Calculated properties

Calculations on MgRu₅Sc₆ (space group Immm) with DFT (r2SCAN) yield a colour CIELAB (L*) of 73, a colour CIELAB (a*) of 1, a colour CIELAB (b*) of 3 and a colour CIELAB (C*) of 4.